First-principles data

| Formula | Space group | Theory | Remark | Result |
|---|---|---|---|---|
| Al$_{5}$Sb$_{3}$Se$_{3}$ | Pmm2, no. 25 | LDA | - | unit cell volume (Z = 1) 301.6 Å³ |
| rutile-type SiO$_{2}$ | - | mBEEF | - | volume of the unit cell (Z = 2) 46.59 Å³; volume per atom 7.766 Å³ |
| MnFePd$_{3}$Pt$_{3}$ | Amm2, no. 38 | PBEsol | - | cell volume 228.4 Å³; number of atoms in the cell 16; volume per atom 14.28 Å³ |
| La$_{2}$RuTiO$_{6}$ | Fm$\bar{3}$m, no. 225 | LDA | - | volume of the conventional unit cell 466.7 Å³; number of formula units Z 4 |
| SnSi$_{3}$ | R3m, no. 160 | r2SCAN | - | volume of the unit cell (hexagonal axes) 282.3 Å³; number of formula units Z 3; volume per atom 23.53 Å³ |
| Ga4Al3Sb7 | R3m | PBEsol | - | unit cell volume (hexagonal axes) 1210 Å³; number of formula units Z 3; volume per atom 28.81 Å³ |
| BaSbF$_{5}$ | Pbcm, no. 57 | r2SCAN+rVV10 | - | unit-cell volume (28 atoms) 474.9 Å³ |
| YSc$_{3}$ | P6$_{3}$/mmc, no. 194 | PBE | - | unit cell volume 213.1 Å³; number of formula units Z 2 |
| Mn$_{3}$Pd | P$\bar{6}$m2, no. 187 | PBEsol | doubtful | unit cell volume (Z = 1) 46.26 Å³ |
| RaCuScSe$_{3}$ | Cmcm, no. 63 | r2SCAN+rVV10 | - | unit cell volume 590.2 Å³; number of formula units Z 4 |
| BaSrICl$_{3}$ | R3m, no. 160 | PBEsol | - | cell volume V (hexagonal axes) 609.0 Å³; number of formula units Z 3 |
| NaSe | P6$_{3}$/mmc, no. 194 | r2SCAN | - | conventional cell volume (8 atoms) 202.2 Å³; volume per atom 25.27 Å³ |
| Sr$_{3}$Sc$_{4}$O$_{9}$ | R$\bar{3}$m, no. 166 | HSE06 | - | unit cell volume (hexagonal axes, Z = 3) 660.0 Å³; volume per atom 13.75 Å³ |
| Na3MnTi2Te6 | C2/m | r2SCAN+rVV10 | - | conventional cell volume (Z = 2) 643.7 Å³ |
| HgZnSSe | P3m1, no. 156 | PET-OMAD-S (machine-learned potential) | - | volume of the unit cell (4 atoms) 94.70 Å³ |
| CsCl-type AuY | - | BLYP | - | unit-cell volume (2 atoms) 47.46 Å³; volume per atom 23.73 Å³ |
| Sc$_{3}$Se$_{2}$S | Cmcm, no. 63 | PBEsol | - | conventional cell volume 456.5 Å³; number of atoms in the cell 24 |
| Cu3InSb | P-6m2 | WC | - | unit-cell volume 85.84 Å³; number of atoms in the cell 5 |
| ScGaN2 | R-3m | r2SCAN | - | volume of the unit cell (hexagonal axes, 12 atoms) 125.2 Å³ |
| HfTi$_{2}$Se$_{6}$ | P$\bar{3}$1m, no. 162 | rVV10 | - | unit cell volume 212.3 Å³; number of atoms in the cell 9 |
| NbIr$_{2}$Pt | P4/mmm, no. 123 | AM05 | - | cell volume V (Z = 1) 59.31 Å³ |
| In$_{2}$BAl$_{2}$N$_{5}$ | R3m, no. 160 | PET-OMat-S (machine-learned potential) | - | volume of the conventional unit cell (hexagonal axes, 30 atoms) 353.6 Å³; volume per atom 11.79 Å³ |
| CaPt3B2 | P6/mmm | r2SCAN | - | cell volume V (6 atoms) 83.88 Å³ |
| Li$_{2}$FeAlO$_{4}$ | Pc, no. 7 | r2SCAN+U | - | unit cell volume 168.8 Å³; number of atoms in the cell 16 |
| RuFe$_{3}$Sn$_{4}$ | R3, no. 146 | PBEsol | - | volume of the unit cell (hexagonal axes, Z = 3) 383.8 Å³ |
| Ba$_{2}$Mg(O$_{2}$)$_{3}$ | C2/c, no. 15 | r2SCAN+rVV10 | - | unit cell volume 504.4 Å³; number of formula units Z 4 |
| wurtzite SiGe | P6$_{3}$mc, no. 186 | r2SCAN | - | conventional cell volume (4 atoms) 85.17 Å³ |
| Pb$_{2}$SnTiO$_{6}$ | Amm2, no. 38 | PBE | - | unit cell volume 276.2 Å³; number of formula units Z 2 |
| PtCd$_{4}$ | Ccce, no. 68 | LDA | - | unit cell volume (Z = 4) 442.6 Å³ |
| Na$_{3}$VS$_{2}$Se$_{2}$ | Fmm2, no. 42 | PET-OMAD-S (machine-learned potential) | - | unit cell volume 725.0 Å³; number of atoms in the cell 32; volume per atom 22.66 Å³ |
| BaSc$_{3}$Bi | I4/mmm, no. 139 | r2SCAN+rVV10 | - | conventional cell volume 616.6 Å³; number of formula units Z 4; volume per atom 30.83 Å³ |
| Au$_{5}$HCl$_{4}$ | I4/mmm, no. 139 | rVV10 | - | volume of the unit cell 486.9 Å³; number of formula units Z 2; volume per atom 24.35 Å³ |